First-principles data

Au3CrPd12 [P4/mmm] was studied in DFT-r2SCAN, where its convex hull distance ΔE_hull equals 1 meV atom⁻¹, its cohesive energy (E_coh) equals 4.02 eV per atom, its N(EF) equals 1.32 per eV per atom, its γ_band equals 49.9 mJ/(mol K²), its calculated density equals 13 g/cm^3 and its spin-orbit-corrected formation energy per atom equals -0.089 eV per atom.
Within DFT-r2SCAN, FeZn5 [Cm] is found to have a convex hull distance ΔE_hull of 31 meV atom⁻¹, a cohesive energy (E_coh) of 1.99 eV per atom, a N(EF) of 0.37 per eV per atom, a γ_band of 5.22 mJ/(mol K²) and a calculated density of 7.85 g/cm^3.
Within r2SCAN+rVV10, LaSe2Y [R3m] is found to have a convex hull distance ΔE_hull of 34 meV atom⁻¹, a cohesive energy (E_coh) of 5.62 eV per atom, a N(EF) of 0.26 per eV per atom, a γ_band of 2.44 mJ/(mol K²) and a calculated density of 6.12 g/cm^3.
Within DFT-r2SCAN, AsCaGeRu2 [I4mm] is found to have a convex hull distance ΔE_hull of 0.0 meV atom⁻¹, a cohesive energy (E_coh) of 4.95 eV per atom, a N(EF) of 0.53 per eV per atom, a γ_band of 6.30 mJ/(mol K²) and a calculated density of 7.20 g/cm^3.
Within DFT-r2SCAN, As2Pd13 [P-1] is found to have a convex hull distance ΔE_hull of 40 meV atom⁻¹, a cohesive energy (E_coh) of 4.11 eV per atom, a N(EF) of 0.59 per eV per atom, a γ_band of 20.8 mJ/(mol K²) and a calculated density of 11.19 g/cm^3.
LiNi6Si6 [P6/mmm] was studied in DFT-r2SCAN, where its convex hull distance ΔE_hull equals 8 meV atom⁻¹, its cohesive energy (E_coh) equals 4.89 eV per atom, its N(EF) equals 0.22 per eV per atom, its γ_band equals 6.8 mJ/(mol K²) and its calculated density equals 5.75 g/cm^3. In the lab, LiNi6Si6 (P6/mmm) shows a density of 5.5 g/cm³.
Within DFT-r2SCAN, ScHf2Sn2 [P4/mbm] is found to have a convex hull distance ΔE_hull of 135 meV atom⁻¹, a cohesive energy (E_coh) of 5.06 eV per atom, a N(EF) of 0.72 per eV per atom, a γ_band of 8.45 mJ/(mol K²), a calculated density of 9.42 g/cm^3 and a spin-orbit-corrected formation energy per atom of -0.408 eV per atom.
Am3O3Sb [C2/m] was studied in DFT-r2SCAN, where its convex hull distance ΔE_hull equals 0.0 meV atom⁻¹, its cohesive energy (E_coh) equals 5.19 eV per atom, its N(EF) equals 0.65 per eV per atom, its γ_band equals 10.71 mJ/(mol K²), its calculated density equals 10.55 g/cm^3 and its spin-orbit-corrected formation energy per atom equals -2.694 eV per atom.
Within DFT-r2SCAN, Ge3SrZn4 [P4/mmm] is found to have a convex hull distance ΔE_hull of 42 meV atom⁻¹, a cohesive energy (E_coh) of 2.66 eV per atom, a N(EF) of 0.21 per eV per atom, a γ_band of 3.92 mJ/(mol K²) and a calculated density of 6.12 g/cm^3.
Within r2SCAN+rVV10, SrAl [P63/mmc] is found to have a convex hull distance ΔE_hull of 32 meV atom⁻¹, a cohesive energy (E_coh) of 3.07 eV per atom, a N(EF) of 0.40 per eV per atom, a γ_band of 1.88 mJ/(mol K²) and a calculated density of 2.59 g/cm^3. In the lab, SrAl (phase not stated) shows a density of 2.782 g/cm³ (X-ray density).
Within DFT-r2SCAN, Ba3In11 [Immm] is found to have a convex hull distance ΔE_hull of 43 meV atom⁻¹, a cohesive energy (E_coh) of 2.81 eV per atom, a N(EF) of 0.41 per eV per atom, a γ_band of 13.6 mJ/(mol K²) and a calculated density of 6.60 g/cm^3.
Within DFT-r2SCAN, Ba2ZnGa [P21/m] is found to have a convex hull distance ΔE_hull of 6 meV atom⁻¹, a cohesive energy (E_coh) of 2.43 eV per atom, a N(EF) of 0.71 per eV per atom, a γ_band of 6.72 mJ/(mol K²) and a calculated density of 4.94 g/cm^3.
Ag4Zn2Al [Cmmm] was studied in DFT-r2SCAN, where its convex hull distance ΔE_hull equals 66 meV atom⁻¹, its cohesive energy (E_coh) equals 2.56 eV per atom, its N(EF) equals 0.30 per eV per atom, its γ_band equals 5.04 mJ/(mol K²) and its calculated density equals 8.24 g/cm^3.
Within r2SCAN+rVV10, SbScTe [I4/mmm] is found to have a convex hull distance ΔE_hull of 83 meV atom⁻¹, a cohesive energy (E_coh) of 4.14 eV per atom, a N(EF) of 0.11 per eV per atom, a γ_band of 0.78 mJ/(mol K²), a calculated density of 6.41 g/cm^3 and a spin-orbit-corrected formation energy per atom of -0.966 eV per atom.
FePd5 [P-62m] was studied in DFT-r2SCAN, where its convex hull distance ΔE_hull equals 28 meV atom⁻¹, its cohesive energy (E_coh) equals 4.30 eV per atom, its N(EF) equals 0.64 per eV per atom, its γ_band equals 9.00 mJ/(mol K²) and its calculated density equals 11.15 g/cm^3.
CuGa3Y2 [P3m1] was studied in DFT-r2SCAN, where its convex hull distance ΔE_hull equals 1 meV atom⁻¹, its cohesive energy (E_coh) equals 4.12 eV per atom, its N(EF) equals 0.20 per eV per atom, its γ_band equals 2.82 mJ/(mol K²) and its calculated density equals 6.31 g/cm^3.
Within DFT-r2SCAN, Er3Ga8Ir3 [Immm] (remark: 4f levels left out) is found to have a convex hull distance ΔE_hull of 62 meV atom⁻¹, a N(EF) of 0.42 per eV per atom, a γ_band of 14.0 mJ/(mol K²), a calculated density of 11.01 g/cm^3 and a spin-orbit-corrected formation energy per atom of -0.739 eV per atom.
Within DFT-r2SCAN, SSbSc2 [R-3m] is found to have a convex hull distance ΔE_hull of 75 meV atom⁻¹, a cohesive energy (E_coh) of 4.94 eV per atom, a N(EF) of 0.47 per eV per atom, a γ_band of 4.40 mJ/(mol K²), a calculated density of 4.75 g/cm^3 and a spin-orbit-corrected formation energy per atom of -1.556 eV per atom.
Within DFT-r2SCAN, CoCr2Ni [Pmmm] is found to have a convex hull distance ΔE_hull of 142 meV atom⁻¹, a cohesive energy (E_coh) of 3.96 eV per atom, a N(EF) of 1.00 per eV per atom, a γ_band of 9.40 mJ/(mol K²) and a calculated density of 8.04 g/cm^3.
La2Pd3RhSb4 [P-4m2] was studied in DFT-r2SCAN, where its convex hull distance ΔE_hull equals 46 meV atom⁻¹, its cohesive energy (E_coh) equals 4.50 eV per atom, its N(EF) equals 0.41 per eV per atom, its γ_band equals 9.7 mJ/(mol K²), its calculated density equals 8.67 g/cm^3 and its spin-orbit-corrected formation energy per atom equals -0.921 eV per atom.
Within DFT-r2SCAN, HfMnP [Pnma] is found to have a convex hull distance ΔE_hull of 0.0 meV atom⁻¹, a cohesive energy (E_coh) of 5.37 eV per atom, a N(EF) of 0.21 per eV per atom, a γ_band of 1.50 mJ/(mol K²), a calculated density of 10.23 g/cm^3 and a spin-orbit-corrected formation energy per atom of -1.045 eV per atom.
Within DFT-r2SCAN, Cr3V4W [Pmmm] is found to have a convex hull distance ΔE_hull of 56 meV atom⁻¹, a cohesive energy (E_coh) of 4.61 eV per atom, a N(EF) of 0.89 per eV per atom, a γ_band of 16.80 mJ/(mol K²), a calculated density of 8.58 g/cm^3 and a spin-orbit-corrected formation energy per atom of 0.033 eV per atom.
VS2 [C2/m] was studied in r2SCAN+rVV10, where its convex hull distance ΔE_hull equals 34 meV atom⁻¹, its cohesive energy (E_coh) equals 4.73 eV per atom, its N(EF) equals 0.15 per eV per atom, its γ_band equals 1.05 mJ/(mol K²) and its calculated density equals 3.52 g/cm^3.
Within DFT-r2SCAN, Mn4FeCo10Ge5 [R-3m] is found to have a convex hull distance ΔE_hull of 0.0 meV atom⁻¹, a cohesive energy (E_coh) of 4.48 eV per atom, a N(EF) of 0.26 per eV per atom, a γ_band of 12.2 mJ/(mol K²) and a calculated density of 8.87 g/cm^3.
Within DFT-r2SCAN, Al2Au3Ga [P21/m] is found to have a convex hull distance ΔE_hull of 7 meV atom⁻¹, a cohesive energy (E_coh) of 3.72 eV per atom, a N(EF) of 0.23 per eV per atom, a γ_band of 3.30 mJ/(mol K²), a calculated density of 11.48 g/cm^3 and a spin-orbit-corrected formation energy per atom of -0.363 eV per atom.
Within r2SCAN+rVV10, Rb2Se6SnU2 [C2/m] is found to have a convex hull distance ΔE_hull of 1 meV atom⁻¹, a cohesive energy (E_coh) of 4.40 eV per atom, a N(EF) of 0.21 per eV per atom, a γ_band of 5.4 mJ/(mol K²), a calculated density of 5.56 g/cm^3 and a spin-orbit-corrected formation energy per atom of -1.380 eV per atom.
Within DFT-r2SCAN, CuY2Zn5 [Cmcm] is found to have a convex hull distance ΔE_hull of 57 meV atom⁻¹, a cohesive energy (E_coh) of 2.78 eV per atom, a N(EF) of 0.49 per eV per atom, a γ_band of 9.28 mJ/(mol K²) and a calculated density of 6.48 g/cm^3.
Ni21Sb2P6 [Fm-3m] was studied in DFT-r2SCAN, where its convex hull distance ΔE_hull equals 20 meV atom⁻¹, its cohesive energy (E_coh) equals 4.62 eV per atom, its N(EF) equals 0.52 per eV per atom, its γ_band equals 35.1 mJ/(mol K²), its calculated density equals 8.25 g/cm^3 and its spin-orbit-corrected formation energy per atom equals -0.376 eV per atom.
Within DFT-r2SCAN, SrCa4Rh [Immm] is found to have a convex hull distance ΔE_hull of 39 meV atom⁻¹, a cohesive energy (E_coh) of 2.77 eV per atom, a N(EF) of 0.77 per eV per atom, a γ_band of 10.86 mJ/(mol K²) and a calculated density of 2.55 g/cm^3.
Cl10IrY6 [P-1] was studied in r2SCAN+rVV10, where its convex hull distance ΔE_hull equals 0.0 meV atom⁻¹, its cohesive energy (E_coh) equals 5.03 eV per atom, its N(EF) equals 0.09 per eV per atom, its γ_band equals 3.7 mJ/(mol K²), its calculated density equals 3.85 g/cm^3 and its spin-orbit-corrected formation energy per atom equals -2.277 eV per atom.
GePt6Zn5 [Immm] was studied in DFT-r2SCAN, where its convex hull distance ΔE_hull equals 89 meV atom⁻¹, its cohesive energy (E_coh) equals 4.29 eV per atom, its N(EF) equals 0.26 per eV per atom, its γ_band equals 7.3 mJ/(mol K²), its calculated density equals 15.09 g/cm^3 and its spin-orbit-corrected formation energy per atom equals -0.479 eV per atom.
TaW [Imma] was studied in DFT-r2SCAN, where its convex hull distance ΔE_hull equals 0.0 meV atom⁻¹, its cohesive energy (E_coh) equals 8.07 eV per atom, its N(EF) equals 0.68 per eV per atom, its γ_band equals 3.18 mJ/(mol K²), its calculated density equals 17.99 g/cm^3 and its spin-orbit-corrected formation energy per atom equals -0.104 eV per atom.